Q: What does r²SCAN+rVV10 give for the Pa$\bar{3}$ CuS$_2$(100)/Fm$\bar{3}$m Au(100) interface?
A: The work of separation is 1.20 J/m², the shortest distance across is 2.41 Å and the contact potential is 0.19 eV.

Q: What does r²SCAN+rVV10 give for the P4$_1$2$_1$2 Ti$_5$Si$_4$(001)/Fd$\bar{3}$m Si(111) interface (remark: this method failed a lab check: work of separation)?
A: The work of separation is 2.86 J/m².

Q: What does r²SCAN+rVV10 give for Fm-3m NdSb(100) on Pm-3m ZrRh3(100)?
A: The work of separation is 2.67 J/m², the shortest distance across is 2.58 Å and the contact potential is -0.796 eV.

Task: estimate the r²SCAN+rVV10 result for the P$\bar{3}$m1 SiTe$_2$(01$\bar{1}$1)/F$\bar{4}$3m AlSb(110) interface (remark: this method failed a lab check: work of separation).
Answer: work of separation 0.460 J/m²

Task: estimate the r²SCAN+rVV10 result for the R$\bar{3}$ CaSnO$_3$(01$\bar{1}$2)/I4/mmm Cs$_2$HgO$_2$(101) interface.
Answer: work of separation 0.598 J/m², shortest distance across 2.27 Å and interface dipole 2.39 eV

Task: estimate the r²SCAN+rVV10 result for the P6$_3$/mmc Lu(10$\bar{1}$1)/Pm$\bar{3}$m ZrRu(110) interface, coincidence cell 2.
Answer: work of separation 3.19 J/m², shortest distance across 2.74 Å and contact potential -0.953 eV

Task: estimate the r²SCAN+rVV10 result for Fd-3m LaRu2(110) on I-42d CuBS2(101) (remark: this method failed a lab check: work of separation).
Answer: work of separation 2.47 J/m²

Task: estimate the r²SCAN+rVV10 result for Fm-3m Al(111) on R-3m RbLaS2(0001) (remark: this method failed a lab check: work of separation).
Answer: work of separation 0.205 J/m²